Computed values

Task: estimate the PET-OMat-S (machine-learned potential) result for K3RbSeTe4 in #44.
Answer: volume of the conventional unit cell (36 atoms) 1586 Å³

Task: estimate the r²SCAN result for LaInGa2O6 in Pbcn.
Answer: volume of the conventional unit cell 527.2 Å³ and number of atoms in the cell 40

Task: estimate the r²SCAN result for MnIrCuGa in #216.
Answer: volume of the conventional unit cell 216.6 Å³ and number of formula units Z 4

Task: estimate the r2SCAN+U+rVV10 result for Ra2CrWO6 in #12.
Answer: volume of the conventional unit cell 562.0 Å³ and number of atoms in the cell 40

Task: estimate the rVV10 result for AuTlBr4 in #12.
Answer: volume of the conventional unit cell 396.1 Å³, number of formula units Z 2 and volume per atom 33.01 Å³

Task: estimate the PET-OMat-S (machine-learned potential) result for HfNb2CN2 in P3m1.
Answer: volume of the conventional unit cell (6 atoms) 68.76 Å³

Task: estimate the r2SCAN+rVV10 result for CsMgAs in #129.
Answer: volume of the conventional unit cell (6 atoms) 181.3 Å³

Q: What does r2SCAN+rVV10 give for Ag2SnBr6 in #162?
A: The volume of the conventional unit cell is 262.6 Å³, the number of formula units Z is 1 and the volume per atom is 29.18 Å³.